Simulation summary

TiTa$_2$Mo (space group Immm)
functional: r2SCAN
logarithmic average phonon frequency ω$_{log}$ in r2SCAN: 16.5 meV
intrinsic London penetration depth calculated with r²SCAN: 43 nm
clean-limit coherence length (r2SCAN): 97 nm
spread of SC gap Δ(k) over the FS, r2SCAN: 41 %
λ$_{ep}$⟨(ħω)²⟩ with the r²SCAN functional: 239 meV²